Calculated properties

Pt$_{2}$InTe$_{3}$ in P$\bar{3}$m1, #164
functional: r2SCAN+rVV10
electric field gradient V$_{zz}$ at In: -2.15 ×10²¹ V/m²
quadrupole asymmetry parameter for indium: 0.00
In NQCC (absolute value): 40.1 MHz
highest In NQR frequency: 6.68 MHz
electric field gradient V$_{zz}$ at Te: -8.00 ×10²¹ V/m²
quadrupole asymmetry parameter for tellurium: 0.73

SrCa2N2 in P-3m1
functional: r2SCAN meta-GGA
phonon free energy at 50 K: 44 meV/atom
phonon free energy at 100 K: 41 meV/atom
phonon free energy at 200 K: 27 meV/atom
phonon free energy at 298 K: 3 meV/atom
phonon free energy at 600 K: -111 meV/atom
phonon free energy at 1000 K: -319 meV/atom

cubic TiN(100) on half-Heusler ThNiSn(100)
functional: r2SCAN+rVV10 with HSE06 band edges
remark: this method failed a lab check: a barrier's change between two metals on one substrate
Φ$_{Bn}$: -0.0731 eV
Φ$_{Bp}$: 0.305 eV

Ni$_{2}$RhSb$_{6}$ in P$\bar{3}$1m, #162
functional: r2SCAN meta-GGA
mean imaginary dielectric constant ε₂ due to interband transitions at wavelengths of 800 to 2500 nm: 27

Y$_{2}$Ni$_{2}$Te in P$\bar{6}$m2, #187, +2% (0001) biaxial strain, out-of-plane dimension fixed
functional: DFT (PBEsol)
wavenumber of the lowest-lying optical phonon at the Brillouin zone centre (negative if imaginary): 77.85 cm-1

GaGeSb in P$\bar{3}$m1, #164
functional: r2SCAN+rVV10
electric field gradient V$_{zz}$ at Ga: -5.22 ×10²¹ V/m²
quadrupole asymmetry parameter for gallium: 0.00
Ga NQCC (absolute value): 21.6 MHz
highest Ga NQR frequency: 10.8 MHz
electric field gradient V$_{zz}$ at Ge: 0.03 ×10²¹ V/m²
electric field gradient V$_{zz}$ at Sb: 18.8 ×10²¹ V/m²

AuTe2S in P-1
functional: r2SCAN+rVV10
imaginary part of the interband dielectric function at 0.5 eV: 26
imaginary part of the interband dielectric function at 0.75 eV: 21
imaginary part of the interband dielectric function at 1 eV: 18
imaginary part of the interband dielectric function at 1.25 eV: 16
imaginary part of the interband dielectric function at 1.5 eV: 18
imaginary part of the interband dielectric function at 2 eV: 20

FeTiRuO6 in P-31c
functional: HSE06 hybrid DFT
calculated band-gap energy: 1.97 eV

wolframite-type ScTaO4 in P2/c, +1.5% biaxial strain in the (010) plane, other dimensions held
functional: SevenNet-0 (machine-learned potential)
wavenumber of the lowest-lying optical phonon at the Brillouin zone centre (negative if imaginary): 93.99 cm-1

Ca$_{2}$Pd$_{3}$AgGa$_{4}$ in P$\bar{4}$m2, #115, biaxially strained by -1% in the (001) plane
functional: r2SCAN meta-GGA
near-Fermi-level density of states (DOS, window half-width ≈ 0.2 eV): 0.474 states/eV per atom
half-trace of the in-plane stress tensor (compression negative): -0.595 GPa

NaMg5CdInO8 in Pm
functional: HSE06 hybrid DFT
calculated band-gap energy: 2.72 eV

Gd2(CO3)3 in I213
functional: r2SCAN meta-GGA
energy above the convex hull: 0.0 meV/atom
cohesive energy per atom: 6.43 eV per atom
crystallographic density D$_{x}$: 4.18 g/cm3